Fr2ScTe3 (Cmcm) was studied in r2SCAN+rVV10, where its mean atoms-in-molecules (AIM) basin volume for Fr equals 46.5 Å3, its mean atoms-in-molecules (AIM) basin volume for Sc equals 12.8 Å3 and its mean atoms-in-molecules (AIM) basin volume for Te equals 53.0 Å3.
Within r2SCAN meta-GGA, Ga2 Ni5 Sb1 (I4/mmm, #139) is found to have a net spin moment μS from a spin-orbit calculation of 0.44 μB per formula unit.
C₁₂H₂₁NO (P2₁, #4) was studied in r2SCAN+rVV10, where its Vzz(O) equals 15.7 ×10²¹ V/m², its asymmetry parameter η of the O EFG tensor equals 0.94, its magnitude of the O quadrupole coupling constant equals 9.73 MHz, its max. NQR freq. (O) equals 2.60 MHz, its Vzz(N) equals -10.2 ×10²¹ V/m² and its asymmetry parameter η of the N EFG tensor equals 0.03.
The (100) surface of As4 Mg2 Si1 Sn1 (I4̄, #82) (6.0 Å film) was studied in HISS, where its calculated Eg equals 1.77 eV.
La4 P1 Pd1 Te2 (P2/m, #10) was studied in r2SCAN+rVV10, where its B0 equals 63 GPa.
Within PET-OMat-S (machine-learned potential), Au2 Sr1 Y1 Zn2 (P3̄m1, #164) is found to have a frequency of the lowest Γ-point optical mode (negative values denote imaginary frequencies) of 56.13 cm⁻¹.
La3 P1 S2 (Immm, #71) was studied in r2SCAN+rVV10, where its dip position in the reflection spectrum equals 640 nm and its reflectance at the dip equals 6 %.
Ce1 Na5 S4 (Immm, #71) was studied in r2SCAN+rVV10, where its NN Na–S separation equals 2.69 Å and its NN Ce–S separation equals 2.87 Å.